DFT-r2SCAN run on Sc4PdZn2Ga (space group R-3m) finished: absorption cross section per unit volume of a small sphere in water from 400 to 700 nm = 17 μm²/μm³, absorption cross section per unit volume of a small sphere in water from 700 to 1350 nm = 8.7 μm²/μm³